{"compound": "β-LiAsSe₂", "method": "r²SCAN+rVV10", "energy of formation [eV per atom]": -0.64}
{"compound": "Pt₂CuZn₃ intermetallic", "space_group": "P3̄m1, No. 164", "method": "r²SCAN", "unscreened plasma energy of free electrons [eV]": 6.55, "least unscreened plasma energy over polarisations [eV]": 5.96, "lowest plasmon [eV]": 13.44, "plasmonic quality −ε1/ε2 at 633 nm": 1.8, "sunlight absorbed by an opaque piece [%]": 24, "daylight through a 10 nm film [%]": 46}
{"compound": "copper magnesium oxide CuMgO₂", "space_group": "P2₁/m, No. 11", "method": "r²SCAN and HSE06", "static permittivity": 10.4}
{"compound": "MoP₂O₈", "space_group": "P2₁2₁2, No. 18", "method": "r²SCAN and r²SCAN+rVV10", "remark": "signs depend on the cell's orientation", "electrons' part of the Pockels coefficient (r52) [pm/V]": -0.43, "electrons' part of the Pockels coefficient (r41) [pm/V]": -0.40, "electrons' part of the Pockels coefficient (r63) [pm/V]": -0.39}
{"compound": "Pm-3m CsPbCl3(100) on P4/nmm SmSF(001)", "method": "r²SCAN+rVV10 with HSE06 band edges", "remark": "4f levels left out", "valence offset (film less substrate) [eV]": 0.498, "conduction offset (film less substrate) [eV]": 0.0119}
{"compound": "tin selenide SnSe₂", "space_group": "R3̄m, No. 166", "system": "nanosheet, number of layers: 1", "method": "MS-PBEl", "calculated smallest direct gap [eV]": 1.416, "measured": "bulk SnSe2 (CdI2 type (C6), P-3m1): smallest direct gap 1.62 eV (direct transition, optical absorption)"}
{"compound": "Y3BiO7", "space_group": "P-1", "method": "HSE06", "calculated band gap [eV]": 3.05}
{"compound": "YCo2GeSi", "space_group": "I4mm", "method": "r²SCAN", "resistivity times mean free path along worst axis [×10⁻¹⁶ Ω m²]": 19.4}
{"compound": "yttrium cobalt boride YCo₃B₂", "space_group": "P6/mmm, No. 191", "method": "r²SCAN", "permittivity at 633 nm (ε1)": -1.1, "permittivity at 633 nm (ε2)": 20}
{"compound": "gadolinium copper oxide Gd₃CuO₆", "space_group": "P1̄, No. 2", "method": "HSE06", "energy of formation [eV per atom]": -2.77}
{"compound": "silver gold sulfide AgAuS", "space_group": "P2₁/m, No. 11", "system": "(100) in-plane biaxial strain of +2%, no out-of-plane cell relaxation", "method": "r²SCANh", "calculated band gap [eV]": 1.05}
{"compound": "barium lanthanum tantalum oxide Ba₂LaTaO₆", "space_group": "R3̄, No. 148", "system": "valence-band holes", "method": "HSE06 with spin–orbit coupling", "Seebeck coefficient at 600 K (doping 1e+18 per cm³) [μV/K]": 844, "Seebeck coefficient at 600 K (doping 1e+19 per cm³) [μV/K]": 646, "Seebeck coefficient at 600 K (doping 1e+20 per cm³) [μV/K]": 448, "Seebeck coefficient at 600 K (doping 1e+21 per cm³) [μV/K]": 251}